Computed values

crystal, space group, case, functional, remark, result
La2MgO4, Cmce, -, DFT-r2SCAN, -, electron polaron coupling constant α 3.10; polaron binding energy for electrons 194 meV; electron effective mass including polaronic renormalisation 2.1 m_e; dimensionless Fröhlich hole–phonon coupling constant 4.73; hole polaron stabilization energy 307 meV; average ħω_LO 59 meV
Sc2AgGe2, "P4/mbm, #127", -, DFT-r2SCAN, -, reflection dip wavelength λ_dip 400 nm; reflectance at the dip minimum 39 %
In4BP5, I-4m2, -, DFT-PBEsol, without LO-TO splitting, highest-frequency Γ mode without LO–TO splitting 572 1/cm
ordered AgBr0.5Cl0.5, "Cmmm, #65", -, DFT-PBEsol, -, computed E_gap 0.98 eV
HfNb3(PO4)6, "R3, #146", -, DFT-r2SCAN, has imaginary modes; without LO-TO splitting, highest-frequency Γ mode without LO–TO splitting 1258 1/cm
C11H7Cl2NS, "P21, #4", -, r2SCAN+rVV10, -, electron effective mass m* 4.50 m_e
Cd0.938Pd0.062Se, P63mc, random alloy, r2SCAN+rVV10, -, mixing energy per atom (ΔE_mix) 29.1 meV/atom; regular-solution coefficient of the mixing energy 0.994 eV per shared site; total spin moment per atom 0.03 Bohr magnetons per atom; crystallographic density D_x 5.70 g/cm³; relative excess volume V^E/V_Vegard -0.5 %
Mg3Pd2PtZn3, "P-62m, #189", -, DFT-r2SCAN, -, "perceptual lightness L* 83; CIELAB a* (+ red, − green) -2; b* value 15; metric chroma C*_ab 15"
Cs2TlInBr6, "P21/c, #14", -, r2SCAN+rVV10, -, principal EFG component V_zz at the Cs site 2.84 ×10²¹ V/m²; η of the EFG at Cs 0.89; abs(C_Q) for Cs 0.236 MHz; highest-frequency Cs NQR line 0.046 MHz; principal EFG component V_zz at the Tl site -1.30 ×10²¹ V/m²; η of the EFG at Tl 0.44
AuNiSn, P-62m, +0.8% biaxial strain in the (11-20) plane, WC, -, density of electronic states g(E) within roughly 0.2 eV on either side of the Fermi level 0.591 states/eV per atom
Pd8CuAu2, "C2/m, #12", -, DFT-r2SCAN, -, shear modulus 46 GPa; elastic modulus (E) 127 GPa
Sr2Sc2(B2O5)(BO3)2, "P-1, #2", "missing B atom, 2i site at (0.15, 0.84, 0.9)", r2SCAN with HSE06 band edges, -, no. of unpaired electrons for defect charge +2 1; no. of unpaired electrons for defect charge +1 2; no. of unpaired electrons for defect charge 0 1; no. of unpaired electrons for defect charge -1 0.00; no. of unpaired electrons for defect charge -3 0.00
BeAl2SiN4, "I-42m, #121", temp. 300 K, DFT-r2SCAN, -, phonon frequency at which cumulative κ_lat reaches 50% of the total 192 1/cm; phonon frequency at which cumulative κ_lat reaches 90% of the total 366 1/cm
ScCr2Co, "Pmma, #51", -, DFT-r2SCAN, -, crystallographic density D_x 5.98 g/cm³; energy relative to competing phases 77 meV/atom; crystal binding energy relative to isolated atoms 4.00 eV per atom; DOS(E_F) 0.28 per eV per atom
moskvinite KNa2YSi6O15, -, -, DFT-r2SCAN, -, phonon free energy at 50 K 89 meV/atom; phonon free energy at 100 K 87 meV/atom; phonon free energy at 200 K 79 meV/atom; phonon free energy at 298 K 65 meV/atom; phonon free energy at 600 K -11 meV/atom; phonon free energy at 1000 K -164 meV/atom
BaSnS2, Pnma, -, r2SCAN+rVV10, -, principal EFG component V_zz at the Ba site -6.29 ×10²¹ V/m²; η of the EFG at Ba 0.68; abs(C_Q) for Ba 35.9 MHz; highest-frequency Ba NQR line 19.3 MHz; principal EFG component V_zz at the Sn site -16.4 ×10²¹ V/m²; η of the EFG at Sn 0.24
PtGeTe, Pca21, -, DFT (LDA), doubtful: the gap is so narrow that the bands may be crossed or inverted, computed lowest direct band-gap energy E_dir 0.502 eV
Ba2NiOsO6, "Fm-3m, #225", 189Os Mössbauer spectrum, DFT-r2SCAN, -, δ(Os) relative to the ¹⁸⁹Ir source -0.67 mm/s; quadrupolar coupling constant at the Os nucleus 0.00 mm/s
LiYAg2Sb2, "P-3m1, #164", -, DFT-r2SCAN, -, crystallographic density D_x 6.92 g/cm³; energy relative to competing phases 24 meV/atom; crystal binding energy relative to isolated atoms 3.37 eV per atom; DOS(E_F) 0.02 per eV per atom
Hf2Zr3Se7Te3, "P1, #1", "substitutional As on the Se site (site 4 of 7), 1 out of 14", HSE06+D3(BJ), -, density of electronic states g(E) within roughly 0.4 eV on either side of the Fermi level 0.120 states/eV per atom
junction between Hg0.375Zn0.625S0.3125Te0.6875 and In0.8125Ga0.1875P0.5Sb0.5 (substrate: GaSb(110)), -, -, HSE06+SOC, this method failed a lab check: barrier for electrons, CBO (second layer relative to the first layer) 0.056 eV
Na3PuTi2Te6, C2/m, -, r2SCAN+rVV10, -, n(Pu 6d) per atom summed over filled states 2.2; n(Pu 5f) per atom summed over filled states 5.4; mean energy of the filled plutonium 5f states measured from the Fermi level -0.87 eV; n(Ti 3d) per atom summed over filled states 2.7; mean energy of the filled titanium 3d states measured from the Fermi level -1.88 eV; n(Te 5s) per atom summed over filled states 1.7
half-Heusler ZrPtSn, -, "[001] axis strained by +3%, remaining dimensions unchanged", DFT-r2SCAN, -, minimum optical phonon frequency ω_min at the Γ point (imaginary modes negative) 153.2 1/cm
RbSeH·H2O, "Cmc21, #36", -, r2SCAN+rVV10, -, electron effective mass along a 0.36 m_e; electron effective mass along the b axis 0.39 m_e; electron m* (∥ c) 0.41 m_e